| Crystal | Symmetry | System | Method | Remark | Seebeck coefficient at 600 K (doping 1e+18 per cm³) [μV/K] | Seebeck coefficient at 600 K (doping 1e+19 per cm³) [μV/K] | Seebeck coefficient at 600 K (doping 1e+20 per cm³) [μV/K] | Seebeck coefficient at 600 K (doping 1e+21 per cm³) [μV/K] |
|---|---|---|---|---|---|---|---|---|
| CaSrAs2 | P-62m | conduction electrons | r2SCAN + SOC | The undoped crystal's own electrons and holes change the coefficient by 10 μV/K or more up to 10¹⁸ per cm³ at 300 K, up to 10¹⁹ at 600 K and up to 10²⁰ at 900 K, and the second set's often at heavier doping and lower temperature too. Those values hang on the gap, and on giving electrons and holes the same relaxation time. r2SCAN usually makes a gap too narrow. HSE06 gives these bands a gap of 0.57 eV | -244 | -352 | -255 | -64 |